{"formula": "SrAlGeF", "sg": "No. 129", "case": "electron carriers", "xc": "r2SCAN + SOC", "remark": "The undoped crystal's own electrons and holes change the coefficient by 10 μV/K or more up to 10²⁰ per cm³ at 300 K, up to 10²⁰ at 600 K and up to 10²⁰ at 900 K, and the second set's often at heavier doping and lower temperature too. Those values, of which some even have their sign reversed, hang on the overlap, and on giving electrons and holes the same relaxation time. r2SCAN can close a real gap. HSE06 gives these bands no gap", "thermopower at 900 K for a doping level of 1e+18 cm⁻³ [uV/K]": 46, "thermopower at 900 K for a doping level of 1e+19 cm⁻³ [uV/K]": 43, "thermopower at 900 K for a doping level of 1e+20 cm⁻³ [uV/K]": 12, "thermopower at 900 K for a doping level of 1e+21 cm⁻³ [uV/K]": -67}
{"formula": "PtP2S6", "sg": "C2", "case": "holes", "xc": "HSE06 + SOC", "thermopower at 900 K for a doping level of 1e+18 cm⁻³ [uV/K]": 755, "thermopower at 900 K for a doping level of 1e+19 cm⁻³ [uV/K]": 557, "thermopower at 900 K for a doping level of 1e+20 cm⁻³ [uV/K]": 361, "thermopower at 900 K for a doping level of 1e+21 cm⁻³ [uV/K]": 183}
{"formula": "BaAgScS3", "sg": "No. 11", "case": "hole transport", "xc": "r2SCAN + SOC", "remark": "The undoped crystal's own electrons and holes change the coefficient by 10 μV/K or more up to 10¹⁸ per cm³ at 900 K, and the second set's often at heavier doping and lower temperature too. Those values hang on the gap, and on giving electrons and holes the same relaxation time. r2SCAN usually makes a gap too narrow. HSE06 gives these bands a gap of 1.66 eV", "thermopower at 900 K for a doping level of 1e+18 cm⁻³ [uV/K]": 575, "thermopower at 900 K for a doping level of 1e+19 cm⁻³ [uV/K]": 459, "thermopower at 900 K for a doping level of 1e+20 cm⁻³ [uV/K]": 265, "thermopower at 900 K for a doping level of 1e+21 cm⁻³ [uV/K]": 84}
{"formula": "MgInAlF6", "sg": "No. 149", "case": "hole transport", "xc": "HSE06 + SOC", "thermopower at 900 K for a doping level of 1e+18 cm⁻³ [uV/K]": 773, "thermopower at 900 K for a doping level of 1e+19 cm⁻³ [uV/K]": 574, "thermopower at 900 K for a doping level of 1e+20 cm⁻³ [uV/K]": 377, "thermopower at 900 K for a doping level of 1e+21 cm⁻³ [uV/K]": 187}
{"formula": "Ag3AsO4", "sg": "No. 161", "case": "electron carriers", "xc": "r2SCAN + SOC", "remark": "The undoped crystal's own electrons and holes change the coefficient by 10 μV/K or more up to 10¹⁹ per cm³ at 600 K and up to 10¹⁹ at 900 K, and the second set's often at heavier doping and lower temperature too. Those values hang on the gap, and on giving electrons and holes the same relaxation time. r2SCAN usually makes a gap too narrow. HSE06 gives these bands a gap of 1.40 eV", "thermopower at 900 K for a doping level of 1e+18 cm⁻³ [uV/K]": -199, "thermopower at 900 K for a doping level of 1e+19 cm⁻³ [uV/K]": -202, "thermopower at 900 K for a doping level of 1e+20 cm⁻³ [uV/K]": -146}
{"formula": "Sr4SnSe5", "sg": "No. 79", "case": "electron carriers", "xc": "HSE06 + SOC", "thermopower at 900 K for a doping level of 1e+18 cm⁻³ [uV/K]": -690, "thermopower at 900 K for a doping level of 1e+19 cm⁻³ [uV/K]": -492, "thermopower at 900 K for a doping level of 1e+20 cm⁻³ [uV/K]": -293, "thermopower at 900 K for a doping level of 1e+21 cm⁻³ [uV/K]": -92}
{"formula": "BaMg2Se3", "sg": "No. 71", "case": "hole transport", "xc": "r2SCAN + SOC", "thermopower at 900 K for a doping level of 1e+18 cm⁻³ [uV/K]": 623, "thermopower at 900 K for a doping level of 1e+19 cm⁻³ [uV/K]": 427, "thermopower at 900 K for a doping level of 1e+20 cm⁻³ [uV/K]": 252, "thermopower at 900 K for a doping level of 1e+21 cm⁻³ [uV/K]": 160}
{"formula": "YInS3", "sg": "No. 11", "case": "electron carriers", "xc": "r2SCAN + SOC", "thermopower at 900 K for a doping level of 1e+18 cm⁻³ [uV/K]": -626, "thermopower at 900 K for a doping level of 1e+19 cm⁻³ [uV/K]": -428, "thermopower at 900 K for a doping level of 1e+20 cm⁻³ [uV/K]": -236, "thermopower at 900 K for a doping level of 1e+21 cm⁻³ [uV/K]": -95}
{"formula": "hexagonal GeSe", "case": "hole transport", "xc": "r2SCAN + SOC", "remark": "The undoped crystal's own electrons and holes change the coefficient by 10 μV/K or more up to 10¹⁹ per cm³ at 300 K, up to 10²⁰ at 600 K and up to 10²⁰ at 900 K, and the second set's often at heavier doping and lower temperature too. Those values, of which some even have their sign reversed, hang on the gap, and on giving electrons and holes the same relaxation time. r2SCAN usually makes a gap too narrow. HSE06 gives these bands a gap of 0.21 eV", "thermopower at 900 K for a doping level of 1e+18 cm⁻³ [uV/K]": -85, "thermopower at 900 K for a doping level of 1e+19 cm⁻³ [uV/K]": -69, "thermopower at 900 K for a doping level of 1e+20 cm⁻³ [uV/K]": 68}
{"formula": "ordered BaTe0.5Se0.5", "sg": "No. 59", "case": "electron carriers", "xc": "r2SCAN + SOC", "thermopower at 900 K for a doping level of 1e+18 cm⁻³ [uV/K]": -637, "thermopower at 900 K for a doping level of 1e+19 cm⁻³ [uV/K]": -439, "thermopower at 900 K for a doping level of 1e+20 cm⁻³ [uV/K]": -246, "thermopower at 900 K for a doping level of 1e+21 cm⁻³ [uV/K]": -87}
{"formula": "K2(HCO3)F·H2O", "sg": "P21/m", "case": "holes", "xc": "r2SCAN + SOC", "remark": "The holes are so heavy that they may hop rather than move in bands, which the calculation assumes", "thermopower at 900 K for a doping level of 1e+18 cm⁻³ [uV/K]": 828, "thermopower at 900 K for a doping level of 1e+19 cm⁻³ [uV/K]": 629, "thermopower at 900 K for a doping level of 1e+20 cm⁻³ [uV/K]": 430, "thermopower at 900 K for a doping level of 1e+21 cm⁻³ [uV/K]": 227}
{"formula": "Zn2Sn2SbP3", "sg": "No. 5", "case": "electron carriers", "xc": "HSE06 + SOC", "thermopower at 900 K for a doping level of 1e+18 cm⁻³ [uV/K]": -488, "thermopower at 900 K for a doping level of 1e+19 cm⁻³ [uV/K]": -311, "thermopower at 900 K for a doping level of 1e+20 cm⁻³ [uV/K]": -189}
{"formula": "Na2Ba2B10O17(OH)2", "sg": "C2", "case": "electrons", "xc": "r2SCAN + SOC", "thermopower at 900 K for a doping level of 1e+18 cm⁻³ [uV/K]": -582, "thermopower at 900 K for a doping level of 1e+19 cm⁻³ [uV/K]": -384, "thermopower at 900 K for a doping level of 1e+20 cm⁻³ [uV/K]": -195, "thermopower at 900 K for a doping level of 1e+21 cm⁻³ [uV/K]": -54}
{"formula": "Rb2Hg2PdBr8", "sg": "C2/m", "case": "electrons", "xc": "HSE06 + SOC", "thermopower at 900 K for a doping level of 1e+18 cm⁻³ [uV/K]": -720, "thermopower at 900 K for a doping level of 1e+19 cm⁻³ [uV/K]": -521, "thermopower at 900 K for a doping level of 1e+20 cm⁻³ [uV/K]": -322, "thermopower at 900 K for a doping level of 1e+21 cm⁻³ [uV/K]": -114}
{"formula": "BaSrBi2O6", "sg": "No. 4", "case": "electron carriers", "xc": "r2SCAN + SOC", "remark": "The undoped crystal's own electrons and holes change the coefficient by 10 μV/K or more up to 10¹⁸ per cm³ at 600 K and up to 10¹⁹ at 900 K, and the second set's often at heavier doping and lower temperature too. Those values hang on the gap, and on giving electrons and holes the same relaxation time. r2SCAN usually makes a gap too narrow. HSE06 gives these bands a gap of 1.00 eV", "thermopower at 900 K for a doping level of 1e+18 cm⁻³ [uV/K]": -186, "thermopower at 900 K for a doping level of 1e+19 cm⁻³ [uV/K]": -325, "thermopower at 900 K for a doping level of 1e+20 cm⁻³ [uV/K]": -213, "thermopower at 900 K for a doping level of 1e+21 cm⁻³ [uV/K]": -89}
{"formula": "ordered Ga0.875Al0.125As", "sg": "No. 216", "case": "electron carriers", "xc": "r2SCAN + SOC", "thermopower at 900 K for a doping level of 1e+18 cm⁻³ [uV/K]": -378, "thermopower at 900 K for a doping level of 1e+19 cm⁻³ [uV/K]": -233, "thermopower at 900 K for a doping level of 1e+20 cm⁻³ [uV/K]": -167}
{"formula": "KSnAs", "sg": "No. 186", "case": "hole transport", "xc": "r2SCAN + SOC", "remark": "The undoped crystal's own electrons and holes change the coefficient by 10 μV/K or more up to 10¹⁸ per cm³ at 900 K, and the second set's often at heavier doping and lower temperature too. Those values hang on the gap, and on giving electrons and holes the same relaxation time. r2SCAN usually makes a gap too narrow. HSE06 gives these bands a gap of 0.87 eV", "thermopower at 900 K for a doping level of 1e+18 cm⁻³ [uV/K]": 259, "thermopower at 900 K for a doping level of 1e+19 cm⁻³ [uV/K]": 388, "thermopower at 900 K for a doping level of 1e+20 cm⁻³ [uV/K]": 205}
{"formula": "SrCaZr2O6", "sg": "No. 65", "case": "hole transport", "xc": "r2SCAN + SOC", "thermopower at 900 K for a doping level of 1e+18 cm⁻³ [uV/K]": 857, "thermopower at 900 K for a doping level of 1e+19 cm⁻³ [uV/K]": 658, "thermopower at 900 K for a doping level of 1e+20 cm⁻³ [uV/K]": 461, "thermopower at 900 K for a doping level of 1e+21 cm⁻³ [uV/K]": 271}
{"formula": "La2Hf2O7", "sg": "No. 36", "case": "electron carriers", "xc": "r2SCAN + SOC", "thermopower at 900 K for a doping level of 1e+18 cm⁻³ [uV/K]": -703, "thermopower at 900 K for a doping level of 1e+19 cm⁻³ [uV/K]": -505, "thermopower at 900 K for a doping level of 1e+20 cm⁻³ [uV/K]": -306, "thermopower at 900 K for a doping level of 1e+21 cm⁻³ [uV/K]": -113}
{"formula": "InSiP3", "sg": "No. 62", "case": "hole transport", "xc": "HSE06 + SOC", "thermopower at 900 K for a doping level of 1e+18 cm⁻³ [uV/K]": 13, "thermopower at 900 K for a doping level of 1e+19 cm⁻³ [uV/K]": 266, "thermopower at 900 K for a doping level of 1e+20 cm⁻³ [uV/K]": 191}
{"formula": "RbAsF6", "sg": "No. 148", "case": "electron carriers", "xc": "HSE06 + SOC", "thermopower at 900 K for a doping level of 1e+18 cm⁻³ [uV/K]": -610, "thermopower at 900 K for a doping level of 1e+19 cm⁻³ [uV/K]": -412, "thermopower at 900 K for a doping level of 1e+20 cm⁻³ [uV/K]": -221, "thermopower at 900 K for a doping level of 1e+21 cm⁻³ [uV/K]": -71}
{"formula": "YWN3", "sg": "P21/m", "case": "holes", "xc": "r2SCAN + SOC", "thermopower at 900 K for a doping level of 1e+18 cm⁻³ [uV/K]": 772, "thermopower at 900 K for a doping level of 1e+19 cm⁻³ [uV/K]": 574, "thermopower at 900 K for a doping level of 1e+20 cm⁻³ [uV/K]": 376, "thermopower at 900 K for a doping level of 1e+21 cm⁻³ [uV/K]": 181}
{"formula": "Hf2N2S", "sg": "No. 164", "case": "electron carriers", "xc": "r2SCAN + SOC", "thermopower at 900 K for a doping level of 1e+18 cm⁻³ [uV/K]": -601, "thermopower at 900 K for a doping level of 1e+19 cm⁻³ [uV/K]": -405, "thermopower at 900 K for a doping level of 1e+20 cm⁻³ [uV/K]": -214, "thermopower at 900 K for a doping level of 1e+21 cm⁻³ [uV/K]": -71}
{"formula": "Ba2TiO4", "sg": "No. 139", "case": "electron carriers", "xc": "HSE06 + SOC", "thermopower at 900 K for a doping level of 1e+18 cm⁻³ [uV/K]": -635, "thermopower at 900 K for a doping level of 1e+19 cm⁻³ [uV/K]": -437, "thermopower at 900 K for a doping level of 1e+20 cm⁻³ [uV/K]": -239, "thermopower at 900 K for a doping level of 1e+21 cm⁻³ [uV/K]": -61}